When Y(OH)<sub>2</sub>Cl [P2<sub>1</sub>/m] is calculated with r2SCAN+rVV10, the cell volume per atom is 11.6 Å³ per atom.